rubidium fluoride (P63/mmc); r2SCAN; volumetric mass density 3.87 g/cm^3; decomposition energy ΔE_d (compound minus competing phases) 36 meV/atom; crystal binding energy relative to isolated atoms 3.65 eV per atom; vs observed: RbF (Fm-3m): cohesive energy = 717 kJ/mol (heats of formation); RbF (NaCl structure, Fm-3m): density = 3.8665 g/cm³
Tl4Pa3NpO12 (Im-3m); r2SCAN; computed bandgap 1.13 eV
In5SnSb3Te (P1), (03-1) surface; the study of adsorption in HSE06+D4 (starting from r2SCAN's structures) (remark: on one of two sides that nearly tie); adsorption energy ΔE_H calculated with HSE06+D4 0.43 eV
ZnMg2SeS2 (Cmc21), Ho-for-Zn substitution; r2SCAN with HSE06 band edges (remark: further charges may be stable); N_unpaired (excluding 4f, q = +1) 0.00; N_unpaired (excluding 4f, q = 0) 1